Simulation summary

[HISS] TiMoHfO9 in P4mm, no. 99, same cell size and shape as TiMoIrO9: computed band gap = 0.00 eV
[r²SCAN] MgCr4S8 in R-3m, no. 166, Ti dopant on a Cr site (site 2 of 2), 1 out of 8: substitution energy = -2.09 eV
[r²SCAN] InGa6N7 in R3, no. 146: hole mass (harmonic mean over directions) = 0.344 m_e
[r²SCAN] ZrTi7N8 in Fm-3m, Zr 3d core level, reference: zirconium, in space group 194: binding energy from the Fermi level = 179.41 eV, binding energy shift = 0.61 eV, initial state part of the shift = 0.15 eV, screening part of the shift = 0.46 eV
[r²SCAN] Sc2HfZr4 in R3m, no. 160: field gradient Vzz (Hf) = 13.2 ×10²¹ V/m², field gradient's asymmetry (Hf) = 0.00, quadrupole coupling size (Hf) = 1078 MHz, highest NQR line (Hf) = 231 MHz
[r2SCAN with HSE06 band edges] magnesium dioxide (MgO2) in Pa-3, no. 205, vacant O site, in equilibrium with the competing phases the host would decompose into: formation energy with Fermi level in mid gap = 1.04 eV
[r2SCAN+U] KNiPO4·H2O in Pmn21, no. 31, (110) slab, terminated by H (out of KH) over O, H, O, K (out of KH) and Ni: moment within spheres of topmost atoms (Ni) = 1.62 μB
[r2SCAN+rVV10 shifted to the HSE06 gap] Rb2KGdCl6 in Fm-3m: onset of direct absorption at 10 per μm = 7.29 eV, direct absorption at 589 nm = 0.00 per μm, efficiency of an ideal solar cell 0.5 μm thick by direct absorption = 0.0 %
[r²SCAN] ZnIrF6 in R-3, no. 148, (0001) slab, terminated by half a plane of Zn over 3 F: filled surface states above valence top = 0.19 eV, tensile surface stress averaged over directions = -1.2 N/m
[r²SCAN] Nb7As4 in C2/m: nearest neighbours (Nb–As) = 2.54 Å
[r2SCAN+rVV10 with HSE06 band edges] SrZn2Sb2 in P-3m1, Ho on Sr's site, in the growth that favours it most: formation energy with Fermi level in mid gap = 0.68 eV
[BEEF-vdW] TaRu7 in P-6m2, no. 187: volume = 14.4 Å³/atom
[PET-OMat-S (machine-learned potential)] HfTa2NbC3 in R3m, no. 160: formation energy = -0.62 eV/atom
[r²SCAN] Au8Zn3 in C2/m, no. 12: states at Fermi level with spin-orbit coupling = 0.24 per eV per atom
[r²SCAN] LaPtCuSi2 in I-4m2, no. 119: interband ε2 (0.5 eV) = 30, interband ε2 (0.75 eV) = 29, interband ε2 (1 eV) = 24, interband ε2 (1.25 eV) = 14, interband ε2 (1.5 eV) = 14, interband ε2 (2 eV) = 12
[r²SCAN] Ni3Al5 in C2/c, no. 15: states at the Fermi level per eV per atom of its element (Ni 3d) = 0.23, states at the Fermi level per eV per atom of its element (Al 3p) = 0.15
[r²SCAN] K2TaH7 in C2/c: energy above hull = 0.0 meV/atom, cohesive energy = 2.92 eV/atom, density = 3.90 g/cm³, formation energy with spin-orbit coupling = -0.314 eV/atom
[r2SCAN+U] barium iron tantalate (Ba2FeTaO6) in Fm-3m, no. 225: vibrational free energy (50 K) = 55 meV/atom, vibrational free energy (100 K) = 54 meV/atom, vibrational free energy (200 K) = 42 meV/atom, vibrational free energy (298 K) = 23 meV/atom, vibrational free energy (600 K) = -76 meV/atom, vibrational free energy (1000 K) = -264 meV/atom
[r2SCAN with HSE06 band edges] ZnRh2O4 in Fd-3m, F on O's site, in the growth that favours it most: formation energy with Fermi level at valence band top (charge +1) = 0.04 eV, formation energy with Fermi level at valence band top (charge 0) = 2.07 eV, formation energy with Fermi level at valence band top (charge -1) = 4.60 eV
[r2SCAN + SOC] RbVBr3 in P63cm: magnetic anisotropy constant = -0.095 MJ/m³, magnetic anisotropy energy = -0.088 meV per magnetic atom
[r²SCAN] Ra2EuSbO6 in Fm-3m: nearest neighbours (Sb–O) = 2.00 Å, nearest neighbours (Eu–O) = 2.29 Å, nearest neighbours (Ra–O) = 3.04 Å
[r²SCAN] Rh2GaSn in P4/mmm, no. 123: interband ε2 (3 eV) = 13, interband ε2 (5 eV) = 6.2
[HSE] dicopper oxide (Cu2O) in Pn-3m, no. 224, Mg–N defect pair (Mg_Cu–N_O) (remark: Mg_Cu–N_O(0) has rearranged away from the named sites): binding energy (positive if they attract) (Fermi level at mid-gap) = 1.10 eV, binding energy (positive if they attract) (between neutral defects) = 2.05 eV
[r2SCAN+rVV10 with HSE06 band edges] P63mc InN(11-20) with a F-43m AlAs(110) overlayer: valence offset (film less substrate) = 0.769 eV, conduction offset (film less substrate) = 2.06 eV
[HSE] low quartz (silicon dioxide), Hf–S defect pair (Hf_Si–S_O) (remark: some electrons of Hf_Si–S_O(-2) may be the host's own; the host may rearrange around Hf_Si–S_O(-2)): binding energy (positive if they attract) (Fermi level at the conduction band's bottom) = 1.54 eV
[r²SCAN] La4Mg7Ge6 in C2/m: plasma frequency = 1.78 eV, rms Fermi velocity = 3.13 ×10⁵ m/s, resistivity times mean free path = 52.6 ×10⁻¹⁶ Ω m², lowest plasma frequency = 1.32 eV, highest plasma frequency = 2.21 eV, resistivity times mean free path along best axis = 35.7 ×10⁻¹⁶ Ω m²
[r²SCAN] YZr4O9 in P1, no. 1, pressurized to 5 GPa: lowest optical phonon at the zone centre (negative if imaginary) = 106.9 cm⁻¹
[r2SCAN+SOC] LuCoIrGe2 in I-4m2, no. 119, -0.75% equibiaxial strain in (001): density of states within about 0.2 eV of the Fermi level = 0.349 states/eV per atom, energy relative to the unstrained cell = 1.534 meV/atom, mean in-plane stress, positive in tension = -2.092 GPa
[r2SCAN+rVV10] film of Pnma PrScO3(100) on P-4m2 HgCdTe2(100) [zincblende (110)]: work of separation = 0.48 J/m², shortest distance across = 2.20 Å, interface dipole = -0.35 eV
[r2SCAN+rVV10] SrCaMgSbAs in Cmc21, no. 36, 300 K: cubic forces at classical thermal displacements percent of harmonic = 18, four phonon percent of heat carrying phonons scattering = 5, tunnelling percent of conductivity = 3
[r²SCAN] CsV3O6(SeO3)2 in P63, no. 173, 300 K: lattice thermal conductivity = 2.0 W/(m K), isotopically pure lattice thermal conductivity = 2.0 W/(m K), lattice thermal conductivity in 100 nm grains = 1.6 W/(m K), lattice thermal diffusivity = 0.92 mm²/s, isochoric heat capacity = 2.12 MJ/(m³ K), heat capacity weighted anharmonic linewidth percent of frequency = 1.9
[r2SCAN+rVV10] TiSbS4 in C2/m, 121Sb Mössbauer spectrum: isomer shift against InSb (Sb) = -1.90 mm/s, quadrupole coupling (Sb) = -1.30 mm/s, field gradient Vzz (Sb) = 2.96 ×10²¹ V/m², field gradient's asymmetry (Sb) = 0.87